Calculated properties

The (031) surface of La5Ge4 (space group Pnma) was studied in r2SCAN+rVV10, where its work function Φ equals 3.01 eV. Ba$_{10}$Bi$_{4}$O$_{3}$(001) surface (space group No. 139) (BaBi-terminated, with Ba$_{2}$O beneath) was studied in r2SCAN+rVV10, where its work function Φ equals 1.95 eV. Within r2SCAN meta-GGA, Sc$_{2}$Ir$_{5}$SnB$_{2}$(311) surface (space group No. 127) is found to have a work function Φ of 4.59 eV. The (101) surface of MnCoSi2 (space group P21) was studied in r2SCAN meta-GGA, where its work function Φ equals 4.80 eV. Within r2SCAN meta-GGA, MoAl$_{3}$(51$\bar{2}$) surface (space group No. 12) (MoAl$_{3}$-terminated, with MoAl$_{3}$ beneath) is found to have a work function Φ of 4.49 eV. Within r2SCAN meta-GGA, the (001) surface of NiCu2Zn (space group P4/mmm) (ending in NiZn over 2 Cu) is found to have a work function Φ of 4.54 eV. Within DFT (PBEsol), Sr$_{2}$NbO$_{4}$(001) surface (space group No. 139) is found to have a work function Φ of 2.00 eV. Pr$_{5}$Sn$_{3}$(10$\bar{1}$0) surface (space group No. 193) (PrSn-terminated, with Pr beneath) was studied in r2SCAN meta-GGA, where its work function Φ equals 3.03 eV. Within r2SCAN meta-GGA, FeB-type hafnium monosilicide(001) surface (space group No. 62) (5.2 Å film) is found to have a work function Φ of 4.16 eV. Within r2SCAN meta-GGA, the (101) surface of B11 ZrAg (space group P4/nmm) (ending in Ag over Ag) is found to have a work function Φ of 3.99 eV. CsCl-type NiGa(111) surface (terminated by half a plane of Ga, with Ni beneath) was studied in r2SCAN meta-GGA, where its work function Φ equals 4.67 eV. Within r2SCAN meta-GGA, titanium monosilicide(001) surface (space group No. 141) is found to have a work function Φ of 3.52 eV. Ti$_{5}$Si$_{4}$(301) surface (space group No. 62) was studied in r2SCAN meta-GGA, where its work function Φ equals 3.91 eV. Within HSE06 hybrid DFT, the (11-20) surface of MoAs (space group P-6m2) (8.3 Å film) is found to have a work function Φ of 4.61 eV. VPd$_{7}$(100) surface (space group No. 139) (9.7 Å film) was studied in r2SCAN+rVV10 (remark: doubtful), where its work function Φ equals 4.91 eV. Within HSE06 hybrid DFT, the (100) surface of Nb2Te3 (space group C2/m) (18.6 Å film) is found to have a work function Φ of 4.75 eV. Within r2SCAN meta-GGA, K$_{3}$WS$_{4}$(001) surface (space group No. 217) (11.4 Å film) is found to have a work function Φ of 3.13 eV. CePdIn$_{4}$(001) surface (space group No. 63) (terminated by half a plane of In, with In and CePdIn beneath) was studied in r2SCAN meta-GGA, where its work function Φ equals 4.06 eV. Within r2SCAN meta-GGA, YbNi$_{2}$Ge$_{2}$(001) surface (space group No. 139) (Ge-terminated, with 2 Ni beneath) is found to have a work function Φ of 4.55 eV. TiTaTe$_{4}$(001) surface (space group No. 10) was studied in r2SCAN+D4, where its work function Φ equals 4.67 eV. Ba$_{2}$Pd$_{5}$Ge$_{4}$(021) surface (space group No. 64) (terminated by 4 Ge, with Ba beneath) was studied in r2SCAN meta-GGA, where its work function Φ equals 3.76 eV. Within DFT (PBEsol), LaPdIn(10$\bar{1}$0) surface (space group No. 189) (19.7 Å film) is found to have a work function Φ of 2.87 eV. SrCaZnIn(100) surface (space group No. 216) (terminated by half a plane of SrCa, with ZnIn beneath) was studied in r2SCAN meta-GGA, where its work function Φ equals 2.50 eV. Within r2SCAN meta-GGA, the (1 1 6) facet of B2 Co2 Dy1 (space group I4/mmm, no. 139) (NM calculation) is found to have a work function Φ of 3.72 eV. Within r2SCAN meta-GGA, Mn$_{5}$Ga(111) surface (space group No. 65) is found to have a work function Φ of 3.81 eV. Within r2SCAN meta-GGA, the (001) surface of Ba4Hf2TaO10 (space group I4/mmm) is found to have a work function Φ of 2.30 eV. The (010) surface of Y6CSe3S2 (space group C2/m) (11.6 Å film) was studied in optB86b-vdW, where its work function Φ equals 3.12 eV. Within WC, TiCo$_{3}$(100) surface (space group No. 139) (5.3 Å film) (remark: doubtful) is found to have a work function Φ of 4.03 eV. Within r2SCAN meta-GGA, Li$_{3}$Ta$_{12}$O$_{31}$(100) surface (space group No. 6) (O-terminated, with Ta$_{2}$O$_{2}$ beneath) is found to have a work function Φ of 5.65 eV. Sc$_{3}$Pt$_{2}$Ag$_{3}$(10$\bar{1}$0) surface (space group No. 189) (18.8 Å film) was studied in rev-vdW-DF2, where its work function Φ equals 3.87 eV. Within r2SCAN meta-GGA, ErCo2B2 (001) (space group I4/mmm) (B-terminated, with 2 Co beneath) is found to have a work function Φ of 5.46 eV. Ag$_{6}$ZnGa(113) surface (space group No. 123) was studied in r2SCAN meta-GGA, where its work function Φ equals 4.42 eV.